Calculated properties

According to r2SCAN+rVV10, rhombohedral TaSe₂ (tantalum diselenide) [R3m] (layer: kind 2 of 2) has an exfoliation energy per unit area of 24.4 meV Å⁻², an E_exfol/atom of 85 meV atom⁻¹, a Fermi-level DOS of the isolated layer of 0.46 per eV per atom, a monolayer WF of 5.46 eV and a M_tot (monolayer) of 0.81 μB per formula unit.